DFT results

According to DFT (PBEsol), Ge₂N₂O [Cmc2₁, #36] has a unit-cell volume (20 atoms) of 277.0 Å³.
According to hybrid DFT (HSE06), NiV₅ [Cmmm, #65] has a unit-cell volume (Z = 2) of 150.4 Å³ and a volume per atom of 12.53 Å³.
According to MS2, CsKSnCl6 [F-43m] has a unit-cell volume (36 atoms) of 1092 Å³.
According to hybrid DFT (HSE06), ScAuPb5 [P4/mmm] has a unit-cell volume of 197.2 Å³ and a number of atoms in the cell of 7.
At the r2SCAN+U level, WF₃ [R-3c, #167] shows a unit-cell volume (hexagonal axes) of 342.5 Å³, a number of atoms in the cell of 24 and a volume per atom of 14.27 Å³.
At the PET-OMat-S (machine-learned potential) level, Cu₃Ni₄Co [P2/m, #10] shows a unit-cell volume of 89.02 Å³ and a number of formula units Z of 1.
According to r2SCAN+U, GaFeMnO₄ [Imma, #74] has a unit-cell volume (28 atoms) of 306.6 Å³.
At the rev-vdW-DF2 level, NbFeO₂Se₂ [P2/m, #10] shows a unit-cell volume (6 atoms) of 97.23 Å³ and a volume per atom of 16.20 Å³.
According to DFT (r2SCAN), SnCu₅Th [Pnma, #62] has a unit-cell volume (Z = 4) of 443.8 Å³.
At the DFT (r2SCAN) level, YTa2Ge2 [I4/mmm] shows a unit-cell volume (10 atoms) of 194.0 Å³.
At the MACE-MPA-0 (machine-learned potential) level, SnSi₃O₈ [Fmm2, #42] shows a unit-cell volume of 970.3 Å³ and a number of formula units Z of 4.
At the PET-OMAD-S (machine-learned potential) level, Ga₄Ba [I4/mmm, #139] shows a unit-cell volume (10 atoms) of 217.9 Å³ and a volume per atom of 21.79 Å³.